lead hafnium tin oxide (Pb₂HfSnO₆) [Pmm2] / SevenNet-0 (machine-learned potential) / cell volume V (Z = 1): 144.1 Å³ / volume per atom: 14.41 Å³
lutetium scandium indium nitride (LuScIn₂N₄) [P2/m] / mBEEF / cell volume V: 100.4 Å³ / number of formula units Z: 1
face-centered cubic Re / PET-OMAD-S (machine-learned potential) / cell volume V (4 atoms): 58.42 Å³
Au₃K₂O₈Si₄ [P6/mmm] / r²SCAN / cell volume V (Z = 1): 308.9 Å³ / volume per atom: 18.17 Å³